{"compound": "tetragonal ZnIn2Te4", "space_group": "I-4, #82", "method": "r2SCAN, harmonic", "top of the phonon spectrum by r2SCAN [cm⁻¹]": 191, "lowest phonon among the waves that double the cell (negative if imaginary) by r2SCAN [cm⁻¹]": 29, "ratio of the lowest phonon gap's upper edge to its lower (1 if there is no gap) by r2SCAN": 1.08, "root-mean-square displacement of In along one axis at 0 K by r2SCAN [Å]": 0.0434, "mean frequency of In's vibrations by r2SCAN [cm⁻¹]": 115, "mean force constant of In by r2SCAN [N/m]": 112}